crystal	space group	theory	bulk modulus B$_{0}$ [GPa]
N$_{3}$PSi	#9	r2SCAN	148